At the r²SCAN with HSE06 band edges level, S replacing As ($\mathrm{S_{As}}$) in RhSbAs (P2$_1$/c) (in the growth that favours it most) (remark: further charges may be stable) shows a formation energy with the Fermi level at midgap of 0.33 eV.
According to r²SCAN with HSE06 band edges, Ti replacing Ta ($\mathrm{Ti_{Ta}}$) in tritantalum pentanitride (Cmcm) (site 4c at 0 0.2 0.25, in equilibrium with the phases into which the crystal would decompose) has a formation energy with the Fermi level at midgap of 1.78 eV.
According to r²SCAN with HSE06 band edges, a Ti monovacancy ($\mathrm{V_{Ti}}$) in BaSr$_3$Ti$_4$O$_{12}$ (P4/mmm) (site 2h at 0.5 0.5 0.13, in the growth that favours it most) (remark: By its imaginary polar vibration the perfect crystal would distort at 0 K, and these numbers are for the undistorted form) has a formation energy with the Fermi level at midgap of 2.95 eV.
According to r²SCAN+rVV10 with HSE06 band edges, Co replacing Zr ($\mathrm{Co_{Zr}}$) in zirconium(IV) molybdate (C2/m) (in the growth that favours it most) (remark: further charges may be stable) has a formation energy with the Fermi level at midgap of 1.95 eV.
According to r²SCAN with HSE06 band edges, F replacing O ($\mathrm{F_{O}}$) in Al$_2$Si$_2$O$_7$ (C2/m) (site 2c at 0 0 0.5, in the growth that favours it most) (remark: further charges may be stable; The perfect crystal gains by a distortion that a defect or a carrier set off in another calculation, so it is probably unstable at 0 K, and these numbers are for the undistorted form) has a formation energy with the Fermi level at midgap of 0.24 eV.
According to r²SCAN+rVV10 with HSE06 band edges, interstitial H in BaSnS3 (Pnma) (in the growth that favours it most) (remark: further charges may be stable) has a formation energy with the Fermi level at midgap of 0.64 eV.
At the r²SCAN+rVV10 with HSE06 band edges level, Al replacing Mg ($\mathrm{Al_{Mg}}$) in BaCaMgSbP (Cmc2$_1$) (in the growth that favours it most) shows a formation energy with the Fermi level at midgap of 0.25 eV.
According to r²SCAN with HSE06 band edges, F replacing O ($\mathrm{F_{O}}$) in Hf$_7$ZrO$_{16}$ (P$\bar{1}$) (site 2i at 0.24 0.95 0.36, in the growth that favours it most) (remark: further charges may be stable) has a formation energy with the Fermi level at midgap of -1.41 eV.
According to r²SCAN+rVV10 with HSE06 band edges, O replacing As ($\mathrm{O_{As}}$) in CuAu-I ordered InGaAs$_2$ (P$\bar{4}$m2) (in the growth that favours it most) has a formation energy with the Fermi level at midgap of 1.99 eV.
According to r²SCAN+rVV10 with HSE06 band edges, Cl replacing O ($\mathrm{Cl_{O}}$) in arsenic dioxide (Pnma) (site 4c at 0.25 0.25 0.06, in the growth that favours it most) has a formation energy with the Fermi level at midgap of 2.01 eV.
At the r²SCAN with HSE06 band edges level, Sr vacancy in SrGa2As2 (P2/m) (site 1a at 0 0 0, in the growth that favours it most) (remark: further charges may be stable) shows a formation energy with the Fermi level at midgap of 0.50 eV.
At the r²SCAN with HSE06 band edges level, Eu replacing Mg ($\mathrm{Eu_{Mg}}$) in Mg$_6$SeS$_5$ (C2/m) (site 8j at 0.24 0.33 0.75, in the growth that favours it most) shows a formation energy with the Fermi level at midgap of 1.02 eV.
According to r²SCAN with HSE06 band edges, a Mo monovacancy ($\mathrm{V_{Mo}}$) in BaMo$_4$O$_8$(PO$_4$)$_2$ (I$\bar{4}$2m) (in the growth that favours it most) has a formation energy with the Fermi level at midgap of 4.55 eV.
At the r²SCAN+rVV10 with HSE06 band edges level, S replacing N ($\mathrm{S_{N}}$) in C$_{14}$H$_{10}$Br$_2$Cu$_2$N$_4$ (C2/c) (site 8f at 0.07 0.27 0.09, in equilibrium with the phases into which the crystal would decompose) (remark: further charges may be stable) shows a formation energy with the Fermi level at midgap of 1.97 eV.
At the r²SCAN with HSE06 band edges level, a Ga-on-Se antisite ($\mathrm{Ga_{Se}}$) in chalcopyrite silver selenogallate (I$\bar{4}$2d) (in the growth that favours it most) (remark: further charges may be stable) shows a formation energy with the Fermi level at midgap of 2.33 eV.
According to r²SCAN with HSE06 band edges, Sb replacing Ge ($\mathrm{Sb_{Ge}}$) in Ag$_2$CdGeS$_4$ (Pmn2$_1$) (in the growth that favours it most) has a formation energy with the Fermi level at midgap of 0.69 eV.